Calculated properties

EuInPt in Pnma by r2SCAN meta-GGA => E_hull 0.0 meV per atom, cohesive energy 4.39 eV/atom, electronic DOS g(EF) 0.86 per eV per atom, unrenormalised electronic heat capacity coefficient 6.06 mJ/(mol K²), theoretical density 10.95 g/cc, ΔEf with SOC -0.952 eV/atom
Zr2IrGe2 in P4/mbm by r2SCAN meta-GGA => E_hull 42 meV per atom, cohesive energy 6.14 eV/atom, electronic DOS g(EF) 0.60 per eV per atom, unrenormalised electronic heat capacity coefficient 7.10 mJ/(mol K²), theoretical density 9.86 g/cc, ΔEf with SOC -0.883 eV/atom
Yb2Au2Pb in P4/mbm by r2SCAN meta-GGA => E_hull 0.0 meV per atom, cohesive energy 3.58 eV/atom, electronic DOS g(EF) 0.81 per eV per atom, unrenormalised electronic heat capacity coefficient 9.50 mJ/(mol K²), theoretical density 13.05 g/cc, ΔEf with SOC -0.858 eV/atom
Al2GdHgMg3Y2 in Amm2 by r2SCAN meta-GGA => E_hull 0.0 meV per atom, cohesive energy 3.20 eV/atom, electronic DOS g(EF) 0.44 per eV per atom, unrenormalised electronic heat capacity coefficient 9.45 mJ/(mol K²), theoretical density 5.10 g/cc, ΔEf with SOC -0.437 eV/atom
Au4CaMgSn2 in R-3m by r2SCAN meta-GGA => E_hull 57 meV per atom, cohesive energy 3.46 eV/atom, electronic DOS g(EF) 0.30 per eV per atom, unrenormalised electronic heat capacity coefficient 5.68 mJ/(mol K²), theoretical density 10.75 g/cc, ΔEf with SOC -0.458 eV/atom
Co2CuHf3 in P4/mmm by r2SCAN meta-GGA => E_hull 31 meV per atom, cohesive energy 5.71 eV/atom, electronic DOS g(EF) 0.47 per eV per atom, unrenormalised electronic heat capacity coefficient 6.72 mJ/(mol K²), theoretical density 12.25 g/cc, ΔEf with SOC -0.311 eV/atom
BiLa12Si5 in Immm by r2SCAN meta-GGA => E_hull 29 meV per atom, cohesive energy 4.67 eV/atom, electronic DOS g(EF) 0.68 per eV per atom, unrenormalised electronic heat capacity coefficient 29.0 mJ/(mol K²), theoretical density 6.06 g/cc, ΔEf with SOC -0.627 eV/atom
AsO6Rh2 in P4_2/mnm by r2SCAN meta-GGA => E_hull 0.0 meV per atom, cohesive energy 4.48 eV/atom, electronic DOS g(EF) 0.21 per eV per atom, unrenormalised electronic heat capacity coefficient 4.41 mJ/(mol K²), theoretical density 6.94 g/cc